AcAgOS (space group P4/nmm) by r²SCAN → quadrupole coupling size (O) 0.377 MHz, highest NQR line (O) 0.113 MHz, field gradient Vzz (S) 2.50 ×10²¹ V/m², field gradient's asymmetry (S) 0.00, quadrupole coupling size (S) 4.20 MHz, highest NQR line (S) 2.10 MHz
scandium cobalt boride ScCo₂B₂ (space group I4/mmm) by r2SCAN, at 300 K with vibrations → volume at 300 K with vibrations by r2SCAN 10.23 Å³ per atom
YFePoO₆ (space group P3̄1c) by r2SCAN+U → mean Bader basin volume (Y) 13.0 Å³, mean Bader basin volume (Fe) 7.6 Å³, mean Bader basin volume (Po) 11.6 Å³, mean Bader basin volume (O) 14.3 Å³
Ir-Hf-Sn compound Ir₂HfSn (space group P6₃/mmc) by r²SCAN → permittivity at 633 nm (ε1) 9.2, permittivity at 633 nm (ε2) 17
Ta-Fe compound TaFe₂ (space group P6₃/mmc) by r²SCAN → mean phonon frequency (Ta) 112 cm-1, mean phonon frequency (Fe) 237 cm-1
potassium uranium selenide K₄U₃Se₉ (space group P321) by HSE → theoretical band gap 1.41 eV
AgBSe₂ (space group C2/m) by HSE → theoretical band gap 1.65 eV
indium chromium fluoride In₂CrF₅ (space group C2/m) by r2SCAN+U+rVV10 → largest spin moment within a sphere 2.40 μB
B-Ta₂O₅, Mo(Ta) center by HSE → zero phonon line (hole capture at charge 0) 2.84 eV, relaxation energy (hole capture at charge 0) 1.04 eV, mean phonon energy (hole capture at charge 0) 84 meV, lower bound on the Huang Rhys factor (hole capture at charge 0) 12.3, classical barrier to nonradiative capture (hole capture at charge 0) 0.79 eV, emission peak if radiative (hole capture at charge 0) 1.81 eV
Sr₄Cu₂WMoO₁₂ (space group P4/m) by r²SCAN → bulk modulus 141 GPa
chalcopyrite CdSnAs₂ (space group I4̄2d), +2% axial strain in the [110] direction by r2SCAN+D3(BJ) → volume 28.1 Å³ per atom
KGeH₃ (space group P2₁/m), Vac(H) center, on the 2e position, fractional coordinates 0.72, 0.25, 0.84 by r2SCAN with HSE06 band edges (remark: From another starting structure this defect rearranged the whole cell, so a lower form exists, its energies are upper limits, and its levels may be wrong) → emission width at 300 K (hole capture at charge -1) 0.43 eV